Calculated properties

BEEF-vdW run on Na2HgSiS3Se (space group Cm) finished: volume of the conventional unit cell (16 atoms) = 394.5 Å³
LDA run on In2YAlN4 (space group P1) finished: volume of the conventional unit cell (Z = 2) = 228.3 Å³
HSE06 run on Ti5O8(SO4)2 (space group I222) finished: unit-cell volume = 794.9 Å³, number of atoms in the cell = 46, volume per atom = 17.28 Å³
r2SCAN+D3(BJ) run on In2Ga2TeS5 (space group Cm) finished: volume of the conventional unit cell (20 atoms) = 480.6 Å³